First-principles data

| crystal | symmetry | theory | result |
|---|---|---|---|
| monoclinic Cs2SiTe2S | C2/m | r²SCAN+rVV10 | elastic stiffness C44 3.6 GPa; elastic stiffness C55 8.7 GPa; elastic stiffness C66 1.7 GPa; elastic stiffness C15 4.5 GPa; elastic stiffness C25 -1.9 GPa; elastic stiffness C35 -4.1 GPa |
| triclinic InCoF6 | P-1 | r²SCAN+U | elastic stiffness C45 -2.2 GPa; elastic stiffness C46 6.3 GPa; elastic stiffness C56 -24.6 GPa |
| Sr2Ru7O18 | P-1 | r2SCAN meta-GGA | elastic stiffness C24 -24.1 GPa; elastic stiffness C25 0.0 GPa; elastic stiffness C26 -21.5 GPa; elastic stiffness C34 -7.4 GPa; elastic stiffness C35 -22.2 GPa; elastic stiffness C36 7.2 GPa |
| low-temperature 2H-barium manganite | - | r²SCAN+U and HSE06 | elastic stiffness C11 154 GPa; elastic stiffness C12 58.0 GPa; elastic stiffness C13 13.0 GPa; elastic stiffness C33 200 GPa; elastic stiffness C44 13.8 GPa |